First-principles data

rhenium ruthenium silicide ReRu$_{3}$Si$_{4}$ in Im$\bar{3}$m by DFT (r2SCAN) => phonon-limited resistivity at 300 K along the best direction in r2SCAN 12.22 μΩ cm, ratio of the highest to the lowest resistivity by direction in r2SCAN 1.00, phonon-limited resistivity at 77 K by Ziman's formula in r2SCAN 2.02 μΩ cm, rise of the phonon-limited resistivity with temperature at 300 K in r2SCAN 0.367 % per K, Drude lifetime of the electrons at 300 K in r2SCAN 10.9 fs, plasma energy in r2SCAN 6.05 eV
Ca$_{3}$YPt$_{4}$ intermetallic in Pm by DFT (r2SCAN) => phonon-limited resistivity at 300 K along the best direction in r2SCAN 9.09 μΩ cm, ratio of the highest to the lowest resistivity by direction in r2SCAN 2.04, phonon-limited resistivity at 77 K by Ziman's formula in r2SCAN 2.37 μΩ cm, rise of the phonon-limited resistivity with temperature at 300 K in r2SCAN 0.348 % per K, Drude lifetime of the electrons at 300 K in r2SCAN 31.1 fs, plasma energy in r2SCAN 3.64 eV
hafnium zirconium oxide HfZr$_{4}$O in C2/c by DFT (r2SCAN) => phonon-limited resistivity at 300 K along the best direction in r2SCAN 66.97 μΩ cm
CaPt3Si in P4mm by DFT (r2SCAN) => phonon-limited resistivity at 300 K along the best direction in r2SCAN 6.52 μΩ cm, ratio of the highest to the lowest resistivity by direction in r2SCAN 1.37, phonon-limited resistivity at 77 K by Ziman's formula in r2SCAN 1.43 μΩ cm, rise of the phonon-limited resistivity with temperature at 300 K in r2SCAN 0.363 % per K, Drude lifetime of the electrons at 300 K 33.1 fs, plasma energy in r2SCAN 4.31 eV